| crystal | symmetry | case | theory | E_ad (intact H₂, r2SCAN) [eV] |
|---|---|---|---|---|
| hafnium nitride Hf₄N₃ | R3m | (101̄1) surface plane | DFT (r2SCAN) | -0.30 |